First-principles data

Calculations on B2 Ta3(201) surface (P4/mbm) with r²SCAN (remark: on (201), next to Ta) yield a r²SCAN barrier height E_b for dissociative chemisorption of gaseous CH4 of 0.45 eV, a r2SCAN activation energy for dissociation of adsorbed CH4 of 0.62 eV, a r2SCAN transition-state energy for CH4 dissociation of 0.45 eV and a final-state energy for CH4 dissociation onto adjacent sites (r2SCAN) of -1.74 eV. Calculations on Os1 Y2(110) surface (I4/mcm) with r²SCAN (remark: on (110), C next to Y, H to Os and Y) yield a r²SCAN barrier height E_b for dissociative chemisorption of gaseous CH4 of 0.862 eV, a final-state energy for CH4 dissociation onto adjacent sites (r2SCAN) of -1.01 eV and a r2SCAN transition-state energy for CH4 dissociation of 0.86 eV.